formula	space group	observed	method	remark	result
CaMnO3	Pnma	ordered moment 2.6 μB (perovskite, for Mn, neutron diffraction)	HSE06	-	maximum absolute site-projected moment within Mn spheres 2.56 μ_B
MnNi2Br6	C2/m	-	HSE06	-	maximum absolute site-projected moment within Mn spheres 4.54 μ_B; maximum absolute site-projected moment within Ni spheres 1.64 μ_B; maximum absolute site-projected moment within Br spheres 0.14 μ_B
VGaSc2O6	R3	-	HSE06	-	maximum absolute site-projected moment within V spheres 1.52 μ_B
Ac3CoO6	Cmc21	-	HSE06	-	maximum absolute site-projected moment within Co spheres 2.86 μ_B; maximum absolute site-projected moment within O spheres 0.26 μ_B
Ru4Cu3PrO12	Im-3	-	HSE06	4f moments left out	maximum absolute site-projected moment within Ru spheres 1.08 μ_B; maximum absolute site-projected moment within Cu spheres 0.68 μ_B
CaTiW(PO4)3	Cc	-	HSE06	-	maximum absolute site-projected moment within W spheres 0.91 μ_B; maximum absolute site-projected moment within Ti spheres 0.70 μ_B
copper germanate	P21/c	-	HSE06	-	maximum absolute site-projected moment within Cu spheres 0.75 μ_B
NaFeSe2O6	Pnma	-	HSE06	-	maximum absolute site-projected moment within Fe spheres 4.05 μ_B; maximum absolute site-projected moment within O spheres 0.10 μ_B
NiCu2TeO6	I212121	-	HSE06	-	maximum absolute site-projected moment within Ni spheres 1.70 μ_B; maximum absolute site-projected moment within Cu spheres 0.76 μ_B
Au2NiMgO6	C2/c	-	HSE06	-	maximum absolute site-projected moment within Ni spheres 1.38 μ_B; maximum absolute site-projected moment within O spheres 0.44 μ_B
Sn2MnRbCl8	P-1	-	HSE06	-	maximum absolute site-projected moment within Mn spheres 3.74 μ_B
CrInRb2Br6	Fm-3m	-	HSE06	-	maximum absolute site-projected moment within Cr spheres 3.25 μ_B
Zn2CdNaF8	I-4	-	HSE06	-	maximum absolute site-projected moment within Zn spheres 0.18 μ_B; maximum absolute site-projected moment within F spheres 0.16 μ_B
WNb3S8	R3m	-	HSE06	-	maximum absolute site-projected moment within Nb spheres 0.51 μ_B
AlZn3K2F12	R-3m	-	HSE06	-	maximum absolute site-projected moment within Zn spheres 0.12 μ_B; maximum absolute site-projected moment within F spheres 0.11 μ_B
AuCrF6	R-3	-	HSE06	-	maximum absolute site-projected moment within Cr spheres 2.33 μ_B; maximum absolute site-projected moment within Au spheres 1.06 μ_B; maximum absolute site-projected moment within F spheres 0.11 μ_B
VZnAs2O7	P21/c	-	HSE06	-	maximum absolute site-projected moment within V spheres 0.72 μ_B
C5H18N2O21Se6V3	P1	-	HSE06	-	maximum absolute site-projected moment within V spheres 0.72 μ_B; maximum absolute site-projected moment within O spheres 0.11 μ_B
Mo9O25	Pc	-	HSE06	-	maximum absolute site-projected moment within Mo spheres 0.90 μ_B
MgMo2O2(PO4)2	P1	-	HSE06	-	maximum absolute site-projected moment within Mo spheres 1.41 μ_B; maximum absolute site-projected moment within O spheres 0.17 μ_B
CuBr2·4H2O	P21/c	-	HSE06	-	maximum absolute site-projected moment within Cu spheres 0.69 μ_B
SnNiTeO6	P-31c	-	HSE06	-	maximum absolute site-projected moment within Ni spheres 1.77 μ_B
VTeF2	P2/c	-	HSE06	-	maximum absolute site-projected moment within V spheres 2.26 μ_B
Fe2RuI8	C2/m	-	HSE06	-	maximum absolute site-projected moment within Fe spheres 3.81 μ_B; maximum absolute site-projected moment within Ru spheres 0.29 μ_B; maximum absolute site-projected moment within I spheres 0.13 μ_B
PaHg3Se2F6	C2/m	-	HSE06	-	maximum absolute site-projected moment within Hg spheres 0.23 μ_B; maximum absolute site-projected moment within Se spheres 0.15 μ_B
SnCu2TlBr8	P-1	-	HSE06	-	maximum absolute site-projected moment within Cu spheres 0.30 μ_B
RbBiAuCl6	C2	-	HSE06	-	maximum absolute site-projected moment within Au spheres 0.48 μ_B; maximum absolute site-projected moment within Cl spheres 0.11 μ_B
IrTiScO6	P-31c	-	HSE06	-	maximum absolute site-projected moment within Ir spheres 0.88 μ_B; maximum absolute site-projected moment within O spheres 0.13 μ_B
Li2Co(CO3)2·4H2O	C2/c	-	HSE06	-	maximum absolute site-projected moment within Co spheres 2.61 μ_B
WSb3P6O24	R3	-	HSE06	-	maximum absolute site-projected moment within Sb spheres 0.17 μ_B
SnCoZnO4	Imma	-	HSE06	-	maximum absolute site-projected moment within Co spheres 2.62 μ_B
CrCa2F6	P21/c	-	HSE06	-	maximum absolute site-projected moment within Cr spheres 3.14 μ_B